- rhombohedral La8Sb3PTe4 (R-3m): r²SCAN+rVV10 elastic shear modulus 32.8 GPa, Young's modulus of elasticity 83.3 GPa, Poisson ratio 0.27, volumetric mass density 6.27 g/cm3, modulus of hydrostatic compression 60.4 GPa, universal anisotropy factor A_U 2.0
- monoclinic Li2YSbSe4 (P2/m): r²SCAN mean interatomic distance between selenium and its 6 nearest neighbouring atoms 2.855 Å
- tetragonal ordered Cs0.5K1.5S (P-4m2), lattice parameters set to CsRb3S2 values: GGA-PBEsol effective mass of electrons 0.35 m_0
- tetragonal AgInSnO4 (I-4): HSE calculated VBM–CBM gap 1.92 eV
- trigonal KNaOsCl6 (P312): r²SCAN+rVV10 formation enthalpy -1.35 eV/atom
- monoclinic NiPSe3 (C2/m), +3.6% isotropic strain within the (001) plane: LDA (remark: not the ground state) density of states within about 0.2 eV of the Fermi energy 0.726 states/eV per atom, electron spin polarization in an energy window around E_F 3.98 %, maximum spin magnetic moment on a single atom 0.752 Bohr magnetons
- monoclinic BiScSe3 (P2_1/m): r²SCAN+rVV10 root-mean-square displacement of Bi along one axis at 0 K 0.039 Å, root-mean-square displacement of Sc along one axis at 0 K 0.049 Å, root-mean-square displacement of Se along one axis at 0 K 0.045 Å
- tetragonal AgPbInF6 (P4_2nm): r²SCAN average net Bader charge per Ag atom 0.81 e, average net Bader charge per Pb atom 1.65 e, average net Bader charge per In atom 2.19 e, average net Bader charge per F atom -0.77 e